Calculated properties

According to r2SCAN+rVV10, Bi$_{2}$In$_{7}$Se$_{12}$ (space group R$\bar{3}$m) has a V/N of 28.8 Å3/atom. At the r2SCAN with HSE06 band edges level, a F-on-O substitution in calcium tungsten oxide (space group I4$_{1}$/a) (remark: further charges may be stable) shows a zero-phonon energy for hole capture at a centre of charge 0 of 4.14 eV, a lattice relaxation energy for hole capture by the 0 charge state of 1.01 eV, an avg. phonon energy (h⁺ capture at q = 0) of 77 meV, a HR factor S, lower limit (h⁺ capture, charge state 0) of 13.2, a classical barrier height E$_{b}$ for nonradiative h⁺ capture at q = 0 of 2.42 eV and a PL band maximum ħω_max for radiative capture of a VBM hole in charge state 0 of 3.13 eV. At the r²SCAN level, the 121Sb Mössbauer spectrum of Sr2Pd6Sb3 (space group P-62m) shows a δ(Sb) relative to InSb of 1.51 mm/s, an antimony nuclear quadrupole coupling e²Qq of 1.85 mm/s, an antimony electric field gradient (V$_{zz}$) of -4.21 ×10²¹ V/m² and a η$_{Q}$(Sb) of 0.28. At the BEEF-vdW level, a Bi-on-Sn substitution in AuSnAs (space group P3m1) (1 in 9) (remark: doubtful: it includes the strain energy of another functional's geometry) shows a substitution energy E$_{sub}$ of 0.23 eV. At the r2SCAN+rVV10 level, SiSeS(100) surface (space group P2$_{1}$/c) shows a surface ionization potential of 6.45 eV. According to r2SCAN+U+rVV10 shifted to the HSE06 gap, C$_{2}$H$_{9}$MnNO$_{7}$P$_{2}$ (space group Cc) has a RI (long-wavelength limit) of 1.64, an electronic part of the relative permittivity (ε$_{el}$) of 2.71, an optical constant n at 589 nm of 1.66, a Δn (long-wavelength limit) of 0.013, a birefringence at a wavelength of 589 nm of 0.014 and an Abbe value of 69. At the r²SCAN level, G-lanthanum disilicate(10$\bar{2}$) surface (space group P2$_{1}$/c) (La-terminated, with 2 O beneath) shows a half the trace of the surface stress tensor (tensile positive) of -0.4 N/m. At the r2SCAN+rVV10 with HSE06 band edges level, an As-on-Se substitution in rock-salt barium selenide (space group Fm$\bar{3}$m) shows a zero-phonon line for electron capture in charge state 0 of 1.43 eV, a Franck–Condon shift for electron capture at charge 0 of 0.44 eV, a ⟨ħω⟩ (e⁻ capture, initial q = 0) of 16 meV, a lower bound to the Huang-Rhys S factor for electron capture at a centre in charge state 0 of 27.8, a classical barrier for nonradiative electron capture in the 0 charge state of 0.57 eV and a luminescence peak if a centre of charge 0 captures an electron radiatively of 1.00 eV.